Calculated properties

According to r2SCAN, TlCuPu2O8 (Cmmm) has an energy of formation of -2.0 eV/atom. At the r2SCAN level, Co4InSn6 (I-42m) shows an energy of formation of 0.1 eV/atom. At the PBEsol level, TiCd (P4/nmm) shows an energy of formation of -0.1 eV/atom. At the SevenNet-0 (machine-learned potential) level, LaYO<sub>2</sub>H<sub>2</sub> (P-4m2) (1 + 1 superlattice) shows an energy of formation of -2.3 eV/atom. At the PBEsol level, InAl<sub>2</sub>GaAsP<sub>3</sub> (Pm) shows an energy of formation of -0.4 eV/atom. According to r2SCAN, Mg<sub>2</sub>Pd<sub>5</sub>Cu (Pbam) has an energy of formation of -0.5 eV/atom. According to r2SCAN, Sr<sub>2</sub>AuSb (Fm-3m) has an energy of formation of -1.1 eV/atom. According to HSE06, Cs<sub>2</sub>VF<sub>4</sub> (I4/mmm) (remark: not the ground state) has an energy of formation of -3.0 eV/atom. According to r2SCAN, Sr<sub>2</sub>Ti<sub>2</sub>O<sub>5</sub> (Imma) has an energy of formation of -3.2 eV/atom. According to r²SCAN+rVV10, BiGaAl<sub>2</sub>S<sub>6</sub> (C2/c) has an energy of formation of -0.9 eV/atom. At the r2SCAN level, BaSbAsO<sub>6</sub> (P312) shows an energy of formation of -2.0 eV/atom. According to r²SCAN+U, MgV<sub>5</sub>O<sub>12</sub> (P1) has an energy of formation of -2.4 eV/atom. At the optB88-vdW level, RbIF<sub>6</sub> (R-3m) shows an energy of formation of -2.1 eV/atom. According to RPA@r²SCAN, KNaTa<sub>2</sub>O<sub>6</sub> (P4/mmm) has an energy of formation of -2.9 eV/atom. At the r2SCAN level, K<sub>3</sub>Au<sub>2</sub> (Immm) shows an energy of formation of -0.3 eV/atom. At the r2SCAN level, AcBeNpN<sub>3</sub> (P2<sub>1</sub>/m) shows an energy of formation of -1.4 eV/atom.